- intermetallic HoTl [P4/mmm, #123]: PBE (remark: 4f moments left out) magnetic moment 0.00 μB/formula unit
- Mn21C6As2 [Fm-3m, #225]: PBE (remark: another spin order may be lower) magnetic moment 19.00 μB/formula unit
- CoAs2O6 [P-31m, #162]: r2SCAN+U+rVV10 net moment per formula unit 0.00 μB
- vanadium molybdenum oxide (V3MoO6) [R3, #146]: r2SCAN+D3(BJ) (remark: doubtful; other calculations of this phase find no net moment) total magnetic moment 3.00 μB/formula unit
- intermetallic CrCoPt2 [I4/mmm, #139]: r²SCAN magnetic moment 0.00 μB/formula unit
- BaBiSb [P21/m]: r²SCAN total magnetic moment per formula unit 0.00 μB
- intermetallic Zr2Ga3Sn [Pmma, #51]: r²SCAN total spin moment per formula unit 0.00 μB
- manganese vanadium fluoride (Mn2VF6) [P-31m, #162]: r2SCAN+U magnetic moment 7.00 μB per formula unit
- CrFeB2 [Amm2]: MS-B86bl magnetic moment 2.68 μB/formula unit
- niobium cobalt phosphide (NbCo3P2) [P2_1/m, #11]: r2SCAN+rVV10 total magnetic moment per formula unit 0.00 μB
- TiPtTe4 [P2/m]: PBE+D3(BJ) net moment 0.24 μB/formula unit
- Hf3V2Se9Te [P3m1]: rVV10 (remark: another spin order may be lower) net magnetic moment 2.21 μB/formula unit
- Ni2In2O5 [P2/c]: r2SCAN+U total spin moment 0.00 μB per formula unit
- Pa3O4N2Br [R-3m]: PBE total spin moment 0.00 μB per formula unit
- calcium platinum antimonide (CaPt5Sb) [R-3m, #166]: r²SCAN (remark: the magnetic order is undecided) total magnetic moment 0.29 μB per formula unit
- PbMg(BO3)2 [R-3, #148]: HSE06+D3 net moment 0.00 μB/formula unit